tetragonal Mg$_3$Ag$_2$Ga (P4/mmm, No. 123); r2SCAN; imaginary dielectric function ε$_2$ (interband only) at 0.5 eV 59; imaginary dielectric function ε$_2$ (interband only) at 0.75 eV 30; imaginary dielectric function ε$_2$ (interband only) at 1 eV 28; imaginary dielectric function ε$_2$ (interband only) at 1.25 eV 30; imaginary dielectric function ε$_2$ (interband only) at 1.5 eV 35; imaginary dielectric function ε$_2$ (interband only) at 2 eV 14